DFT results

DFT (r2SCAN) run on orthorhombic Ca2Mg3In5 in Ibam, no. 72 finished: Ca 3d PDOS at EF (states/eV/Ca atom) = 0.26, In 5s PDOS at EF (states/eV/In atom) = 0.042, In 5p PDOS at EF (states/eV/In atom) = 0.33
DFT (r2SCAN) run on hexagonal titanium aluminum carbide 312 in P6_3/mmc, no. 194 finished: Ti 3d PDOS at EF (states/eV/Ti atom) = 0.46, Al 3p PDOS at EF (states/eV/Al atom) = 0.15, C 2p PDOS at EF (states/eV/C atom) = 0.030
DFT (r2SCAN) run on Y2Cu3Al in Fmmm finished: Y 4d PDOS at EF (states/eV/Y atom) = 0.97, Cu 3d PDOS at EF (states/eV/Cu atom) = 0.12, Al 3p PDOS at EF (states/eV/Al atom) = 0.89
DFT (r2SCAN) run on In4Sn5Bi in P4/mmm finished: In 5s PDOS at EF (states/eV/In atom) = 0.14, In 5p PDOS at EF (states/eV/In atom) = 0.23, Sn 5s PDOS at EF (states/eV/Sn atom) = 0.077, Sn 5p PDOS at EF (states/eV/Sn atom) = 0.42, Bi 6s PDOS at EF (states/eV/Bi atom) = 0.030, Bi 6p PDOS at EF (states/eV/Bi atom) = 0.48
DFT (r2SCAN) run on triclinic V7S8 in P-1, no. 2 finished: V 3d PDOS at EF (states/eV/V atom) = 0.14, S 3p PDOS at EF (states/eV/S atom) = 0.015
DFT (r2SCAN) run on triclinic niobium in P-1, no. 2 finished: Nb 4d PDOS at EF (states/eV/Nb atom) = 0.93
DFT (r2SCAN) run on tetragonal LaIrGa5 in P4/mmm, no. 123 finished: La 5d PDOS at EF (states/eV/La atom) = 0.30, La 4f PDOS at EF (states/eV/La atom) = 0.13, Ir 5d PDOS at EF (states/eV/Ir atom) = 0.29, Ga 4s PDOS at EF (states/eV/Ga atom) = 0.049, Ga 4p PDOS at EF (states/eV/Ga atom) = 0.21
DFT (r2SCAN) run on orthorhombic Sc4FeGe8 in Pmm2, no. 25 finished: Sc 3d PDOS at EF (states/eV/Sc atom) = 0.42, Fe 3d PDOS at EF (states/eV/Fe atom) = 0.81, Ge 4s PDOS at EF (states/eV/Ge atom) = 0.028, Ge 4p PDOS at EF (states/eV/Ge atom) = 0.20